Simulation summary

We ran PBE on KNaGe7 [P3m1, trigonal] and found that its cell volume is 202.3 Å³ and its number of atoms in the cell is 9.

We ran PBEsol on LaAuPb [P63mc, hexagonal] and found that its cell volume V is 158.0 Å³ and its number of formula units Z is 2.

We ran HSE06 on La4Bi3Te [P2/c, monoclinic] and found that its unit cell volume is 572.2 Å³ and its number of atoms in the cell is 16.

When InAl2N2Sb [Cm, monoclinic] is calculated with PBEsol, the unit cell volume is 215.6 Å³ and the number of formula units Z is 2.

We ran r2SCAN+D3(BJ)-ATM on LuNbO4 [P21/c, monoclinic] and found that its unit cell volume (Z = 2) is 152.1 Å³.

When In3Ga5Al2P6As4 [C2] is calculated with r²SCAN, the conventional cell volume is 912.2 Å³ and the number of formula units Z is 2.

We ran PBE on CrO2 [P42nm, tetragonal] (remark: not the ground state) and found that its cell volume V is 57.43 Å³ and its number of formula units Z is 2.

When Sc8In2AlGa [Imm2, orthorhombic] is calculated with r²SCAN, the volume of the conventional unit cell is 526.9 Å³, the number of formula units Z is 2 and the volume per atom is 21.95 Å³.

We ran r²SCAN on RbNaTe [P4/nmm, tetragonal] and found that its cell volume V (Z = 2) is 225.3 Å³ and its volume per atom is 37.55 Å³.

We ran r²SCAN on Zr7N8 [Cmcm] and found that its volume of the unit cell (60 atoms) is 730.8 Å³.

We ran LDA on BaMgAg [P4/nmm, tetragonal] and found that its conventional cell volume (6 atoms) is 171.5 Å³.

When K3NpO2F5 [I41/amd, tetragonal] is calculated with r²SCAN, the volume of the conventional unit cell is 1520 Å³ and the number of atoms in the cell is 88.

When Cu2SiS3 [Imm2, orthorhombic] is calculated with LDA, the unit cell volume (12 atoms) is 200.5 Å³ and the volume per atom is 16.71 Å³.

We ran LDA on MgCdZnSeS2 [C2, monoclinic] and found that its cell volume (Z = 4) is 547.2 Å³.

We ran r2SCAN+rVV10 on SrY2S4 [Pnma] and found that its volume of the conventional unit cell is 680.7 Å³ and its number of atoms in the cell is 28.

When LaLu2TaO7 [Cmcm] is calculated with PBEsol, the conventional cell volume is 580.4 Å³ and the number of atoms in the cell is 44.